Calculated properties

crystal & space group & system & functional & result \\
\hline
monoclinic MnO$_8$Sn$_2$Sr$_2$ & C2/m & at 600 K & r²SCAN+U & lattice thermal conductivity (a) 3.7 W/(m K); lattice thermal conductivity (b) 5.6 W/(m K); lattice thermal conductivity (c) 4.9 W/(m K) \\
monoclinic Al$_{11}$IrY & C2/m & - & r²SCAN & colour CIELAB (L*) 88; colour CIELAB (a*) 1; colour CIELAB (b*) 2; colour CIELAB (C*) 2 \\